DFT (r2SCAN) gives Ba3Ta2CrO9 (space group P-3m1) (-1% uniaxial strain along [0001]) an average transverse strain of 0.253 %.
DFT (PBEsol) gives Mg3ZnSe4 (space group P-43m) (at 10 GPa) (remark: without LO-TO splitting) a highest Γ-point phonon frequency of 362 cm^-1.
r2SCAN+DMFT at 600 K with a fixed double counting, paramagnetic gives CoMoN2 (space group P63/mmc) (double counting: fixed, bands: r2scan, kelvin: 600) a band gap of the paramagnetic state from DMFT of 0.0 eV, a DMFT long-time local moment along one axis in the paramagnetic state, maximum over sites of 0.79 Bohr magnetons and a largest instantaneous local magnetic moment along one axis from DMFT of 1.66 Bohr magnetons.
hybrid DFT (HSE06) predicts that interstitial phosphorus in Al7BN8 (space group Cm) has an ε(0/+) − E_v of 3.04 eV, an E_c − ε(0/+) of 2.02 eV, an ε(-/0) − E_v of 3.16 eV, an E_c − ε(-/0) of 1.90 eV and an ε(3-/-) − E_v of 4.10 eV.
DFT-LDA gives an isolated sheet of nickel(IV) oxide (NiO2) (two layers, turned 180°, O over O) an ionization potential (IP) of 8.23 eV.
DFT (r2SCAN) predicts that TaNiAs2 (space group Pnma) has an interband contribution to ε_2 at 0.5 eV of 44, an interband contribution to ε_2 at 0.75 eV of 47, an interband contribution to ε_2 at 1 eV of 38, an interband contribution to ε_2 at 1.25 eV of 33, an interband contribution to ε_2 at 1.5 eV of 26 and an interband contribution to ε_2 at 2 eV of 18.
DFT (r2SCAN) predicts that MgSnP2 (space group I-42d) has an electronic dielectric permittivity ε_el (r2SCAN meta-GGA) of 8.12.
DFT (r2SCAN) gives Sr2Pt3ZnGa4 (space group P-4m2) a platinum 5d occupation number per atom of 9.1, a centroid of the occupied Pt 5d PDOS (E_F = 0) of -3.48 eV, a zinc 3d occupation number per atom of 10, a centroid of the occupied Zn 3d PDOS (E_F = 0) of -7.61 eV, a gallium 4s occupation number per atom of 1.4 and a centroid of the occupied Ga 4s PDOS (E_F = 0) of -6.57 eV.
DFT (r2SCAN) gives Sr12Ag6Al (space group Im-3) an atomic volume of 37.1 Å^3/atom.
DFT (r2SCAN) gives Ca2PdNbO6 (space group P21/m) a mean combined spin moment of each Pd atom and the polarization it induces of 0.86 Bohr magnetons.
DFT (r2SCAN) predicts that UVC2 (space group Pnma) has an atomic volume of 11.9 Å^3/atom.
HSE12s predicts that a (001) slab of germanium ditelluride (GeTe2) (space group C2/c) (17.2 Å film) (remark: doubtful: this k-mesh is coarse for a metal) has a surface ionization potential (IP) of 5.71 eV.